* cubic niobium tungsten carbide Nb₁₅WC₁₆ (Im3̄m, no. 229): DFT-r2SCAN unit cell volume (Z = 2) 716.2 Å³